DFT results

r2SCAN meta-GGA gives Mg2MnCu3Sb3 [Imm2] a net magnetic moment of 0.00 μB/formula unit.
r2SCAN meta-GGA gives Li2Mg5Ni3O10 [P-1] (remark: the magnetic order is undecided) a net magnetic moment per f.u. of 4.0 μB.
r2SCAN meta-GGA predicts that Ni3ZnGa2 [P6/mmm] has a net magnetic moment of 0.00 μB per formula unit.
r²SCAN+rVV10 predicts that NaTl3U2Te6 [C2/m] has a net magnetic moment of 4.00 μB per formula unit.
r²SCAN+rVV10 gives HgCd2SeS2 [Imm2] a magnetic moment of 0.00 μB per formula unit.
rev-vdW-DF2 gives TaSe5 [Cmcm] a magnetic moment of 0.00 μB per formula unit.
PBE0 gives tristrontium aluminate [R-3] a total magnetic moment of 0.00 μB per formula unit.
r²SCAN+rVV10 gives Ca4ZrN4 [P-1] a magnetic moment per formula unit of 0.00 μB.
r²SCAN+rVV10 predicts that Sr2BN2I [R-3m] has a magnetic moment of 0.00 μB per formula unit.
r²SCAN+rVV10 predicts that lithium magnesium nitride [P4_2/mmc] has a magnetic moment of 0.00 μB per formula unit.
r2SCAN meta-GGA predicts that Sr2HfSnO6 [P2_1/c] has a magnetic moment of 0.00 μB per formula unit.
r²SCAN+rVV10 predicts that CsCuCdTe2 [Cmme] has a magnetic moment of 0.00 μB/formula unit.